Calculated properties

PBEsol+DMFT predicts that Pt6Ni5P (Immm) has a Sommerfeld parameter γ of 100.20 mJ/(mol K²).
PBEsol+DMFT predicts that TiNb2AlC3 (R3m) has a Sommerfeld parameter γ of 16.016 mJ/(mol K²).
PBEsol+DMFT gives Ti2CSi (P63/mmc) a Sommerfeld parameter γ of 4.824 mJ/(mol K²).
PBEsol+DMFT predicts that Hf1 Se6 V2 (C2/m) (using the HfPt2Se6 cell parameters) has a Sommerfeld parameter γ of 79.254 mJ/(mol K²).
PBEsol+DMFT gives Pd1 Rh1 Y2 (Fm-3m) a Sommerfeld parameter γ of 4.964 mJ/(mol K²).
PBEsol+DMFT predicts that Ta2WVS8 (P3m1) has a Sommerfeld parameter γ of 25.20 mJ/(mol K²).
PBEsol+DMFT gives Ta2MoGa (P4/mmm) a Sommerfeld parameter γ of 6.844 mJ/(mol K²).
PBEsol+DMFT predicts that Cu2 Ti1 Y1 (P4/mmm) has a Sommerfeld parameter γ of 18.988 mJ/(mol K²).
PBEsol+DMFT gives Ge3 Ru4 V1 (I4/mmm) a Sommerfeld parameter γ of 21.352 mJ/(mol K²).
PBEsol+DMFT predicts that the (110) surface of NbCo2Ga (Fm-3m) (4.2 Å film) has a Sommerfeld parameter γ of 12.472 mJ/(mol K²).
PBEsol+DMFT gives Ir1 V1 (Pm-3m) a Sommerfeld parameter γ of 22.54 mJ/(mol K²).
PBEsol+DMFT gives W2RuAl (I4/mmm) a Sommerfeld parameter γ of 7.376 mJ/(mol K²).
PBEsol+DMFT gives VSn2 (P6422) (on the lattice of NbSn2) a Sommerfeld parameter γ of 18.861 mJ/(mol K²).
PBEsol+DMFT gives In1 Rh2 Zn1 (P4/mmm) (-2% equibiaxial strain in (110)) a Sommerfeld parameter γ of 3.336 mJ/(mol K²).
PBEsol+DMFT predicts that Ga1 In2 N3 Ni9 (P-3m1) has a Sommerfeld parameter γ of 14.70 mJ/(mol K²).
PBEsol+DMFT gives C3 Si1 Ti1 W1 (P3m1) a Sommerfeld parameter γ of 6.798 mJ/(mol K²).